Simulation summary

Au8ZnAl2 (P-1), (001) surface, 13.2 Å film
functional: r2SCAN+SOC
remark: doubtful: it includes the strain energy of another functional's geometry
surface energy: 0.98 J/m²